Simulation summary

formula, symmetry, case, theory, result
Sr₂TeF₂, I4/mmm, Br_Te, HSE, transition level above valence band (+1/0) 2.97 eV; transition level below conduction band (+1/0) 0.15 eV
Ba₂SrCaSb₂O, Immm, -, r2SCAN+rVV10 and r2SCAN, strongest infrared line 307 cm-1; strongest infrared line's intensity 774 km/mol; total infrared intensity 3157 km/mol; highest polar longitudinal frequency 345 cm-1
ordered Hg₀.₂₅Zn₀.₇₅S₀.₂₅Se₀.₇₅, Cm, -, LDA, hole mass (harmonic mean over directions) 0.178 m_e
ordered Hg₀.₃₇₅Mg₀.₆₂₅S₀.₈₇₅Se₀.₁₂₅, P3m1, -, LDA, electron effective mass 0.14 electron masses
La₆Al₃S₁₄, P3, -, r²SCAN, shear modulus 27 GPa; Young's modulus 71 GPa
Tl₃YAc₂S₆, C2/m, -, r2SCAN+rVV10, mean Bader basin volume (Tl) 31.6 Å³; mean Bader basin volume (Y) 14.9 Å³; mean Bader basin volume (Ac) 24.7 Å³; mean Bader basin volume (S) 31.7 Å³
KMgCl3, P4/mbm, electrons, r2SCAN + SOC, Seebeck coefficient at 900 K (doping 1e+18 per cm³) -526 μV/K; Seebeck coefficient at 900 K (doping 1e+19 per cm³) -330 μV/K; Seebeck coefficient at 900 K (doping 1e+20 per cm³) -150 μV/K
La2RhAgGa, P21/m, -, r²SCAN, "electrons per atom (filled shells, Ag 4d) 9.7; band centre from the Fermi level (filled shells, Ag 4d) -5.14 eV; electrons per atom (filled shells, Ga 4s) 1.3; band centre from the Fermi level (filled shells, Ga 4s) -6.34 eV; electrons per atom (filled shells, Ga 4p) 2.2; band centre from the Fermi level (filled shells, Ga 4p) -2.32 eV"